[Boltzmann equation in r²SCAN] trigonal LuInN₂ in No. 156, temperature: 300: orientation-averaged phonon thermal conductivity at room temperature from r²SCAN Boltzmann transport calculations = 19.15 W m-1 K-1, 300 K lattice thermal conductivity (LTC) in the lowest-κ direction from r2SCAN Boltzmann transport calculations = 13.47 W m-1 K-1, κph anisotropy ratio (max/min, 300 K, r2SCAN-BTE) = 1.63, mode-averaged phonon linewidth normalized by frequency at room temperature with the r2SCAN meta-GGA = 1.3 %, r2SCAN BTE coherent share of κ_lat at room temperature = 0.46 %
[Boltzmann equation in r²SCAN] half-Heusler ThRhSb, temperature: 300: orientation-averaged phonon thermal conductivity at room temperature from r²SCAN Boltzmann transport calculations = 3.80 W m-1 K-1, 300 K lattice thermal conductivity (LTC) in the lowest-κ direction from r2SCAN Boltzmann transport calculations = 3.80 W m-1 K-1, κph anisotropy ratio (max/min, 300 K, r2SCAN-BTE) = 1.00, mean ratio of phonon line width to phonon frequency at room temperature (DFT-BTE, r2SCAN) = 1.54 %, r2SCAN BTE coherent share of κ_lat at room temperature = 2.55 %
[Boltzmann equation in r²SCAN+rVV10] triclinic SiTeS in No. 2, temperature: 300 (remark: relaxed again to a c axis 13% shorter than its try's): orientation-averaged phonon thermal conductivity at room temperature from r²SCAN Boltzmann transport calculations = 3.19 W m-1 K-1, 300 K lattice thermal conductivity (LTC) in the lowest-κ direction from r2SCAN Boltzmann transport calculations = 0.81 W m-1 K-1, κph anisotropy ratio (max/min, 300 K, r2SCAN-BTE) = 9.29, mean ratio of phonon line width to phonon frequency at room temperature (DFT-BTE, r2SCAN) = 1.77 %, r2SCAN BTE coherent share of κ_lat at room temperature = 1.38 %
[Boltzmann equation in r²SCAN] LiMgAlO3 in Imm2, temperature: 300: orientation-averaged phonon thermal conductivity at room temperature from r²SCAN Boltzmann transport calculations = 23.04 W m-1 K-1, r2SCAN phonon thermal conductivity κph in the direction of poorest heat conduction at room temperature = 16.6 W m-1 K-1, κph anisotropy ratio (max/min, 300 K, r2SCAN-BTE) = 1.74, mean ratio of phonon line width to phonon frequency at room temperature (DFT-BTE, r2SCAN) = 1.23 %, r2SCAN BTE coherent share of κ_lat at room temperature = 1.97 %